crystal & symmetry & method & result \\
\hline
Ba$_{3}$Rh(CN)$_{3}$ & No. 176 & DFT-r2SCAN & electron mass (in the ab plane) 0.60 m_e; electron mass (along c) 1.4 m_e \\
AcInO$_{3}$ & No. 62 & DFT-r2SCAN & electron mass (along a) 0.33 m_e; electron mass (along b) 0.38 m_e; electron mass (along c) 0.39 m_e \\
AgPdCl$_{3}$ & No. 12 & r2SCAN+rVV10 & electron mass (at 15° from [101]) 0.61 m_e; electron mass (along b) 1.2 m_e; electron mass (at 28° from c) 27 m_e \\
Pt$_{3}$P$_{2}$S$_{8}$ & No. 164 & r2SCAN+rVV10 & electron mass (in the ab plane) 0.56 m_e; electron mass (along c) 1.9 m_e \\
KBa4As3O & I4/mcm & r2SCAN+rVV10 & electron mass (in the ab plane) 0.67 m_e; electron mass (along c) 6.9 m_e \\
Cu3Ni(OH)6Br2 & R-3m & r2SCAN+U & electron mass (in the ab plane) 15 m_e; electron mass (along c) 14 m_e \\
AcRhTeO$_{6}$ & No. 149 & DFT-r2SCAN & electron mass (in the ab plane) 1.6 m_e; electron mass (along c) 3.9 m_e \\
chalcopyrite lithium gallium telluride & No. 122 & r2SCAN+rVV10 & electron mass (in the ab plane) 0.64 m_e; electron mass (along c) 0.55 m_e \\
YScCS & No. 186 & DFT-r2SCAN & electron mass (in the ab plane) 0.26 m_e; electron mass (along c) 0.75 m_e \\
Eu(OH)Br & C2/m & DFT-r2SCAN & electron mass (along b) 0.36 m_e; electron mass (at 15° from [101]) 0.38 m_e; electron mass (at 10° from [10−1]) 0.42 m_e \\
yttrium(III) telluride & No. 148 & r2SCAN+rVV10 & electron mass (in the ab plane) 0.64 m_e; electron mass (along c) 2.8 m_e \\
La4Co3FeO12 & P-1 & r2SCAN+U & electron mass (along c) 1.5 m_e; electron mass (at 5° from [110]) 11 m_e; electron mass (at 4° from [1−10]) 25 m_e \\
C10H11NO3S & P-1 & r2SCAN+rVV10 & electron mass (at 18° from a) 2.6 m_e; electron mass (at 9° from [01−1]) 4.0 m_e; electron mass (at 13° from [111]) 6.2 m_e \\
antimony monohydride & No. 12 & r2SCAN+rVV10 & electron mass (along b) 0.18 m_e; electron mass (at 6° from a) 0.34 m_e; electron mass (at 6° from the normal to the ab plane) 3.7 m_e \\
Cs$_{2}$SnS$_{3}$ & No. 12 & r2SCAN+rVV10 & electron mass (at 13° from c) 0.50 m_e; electron mass (along b) 0.51 m_e; electron mass (at 13° from the normal to the bc plane) 0.72 m_e \\
Ba$_{2}$Ta$_{2}$O$_{7}$ & No. 74 & DFT-r2SCAN & electron mass (along b) 0.59 m_e; electron mass (along a) 0.80 m_e; electron mass (along c) 0.98 m_e \\
KGdZnSe3 & Cmcm & r2SCAN+rVV10 & electron mass (along a) 3.0 m_e; electron mass (along c) 4.7 m_e; electron mass (along b) 9.3 m_e \\
Na$_{2}$Ca$_{3}$NpS$_{6}$ & No. 12 & DFT-r2SCAN & electron mass (at 5° from [101]) 2.5 m_e; electron mass (along b) 16 m_e; electron mass (at 4° from [10−1]) 40 m_e \\
LiPSe2 & Cc & DFT-r2SCAN & electron mass (along b) 0.19 m_e; electron mass (along c) 0.68 m_e; electron mass (normal to the bc plane) 6.0 m_e \\
TlMgMnBr₅ & C2/c & r2SCAN+U+rVV10 & electron mass (at 7° from [101]) 0.90 m_e; electron mass (at 11° from [10−1]) 1.0 m_e; electron mass (along b) 3.6 m_e \\
zirconium selenite & No. 164 & r2SCAN+rVV10 & electron mass (in the ab plane) 1.0 m_e; electron mass (along c) 1.4 m_e \\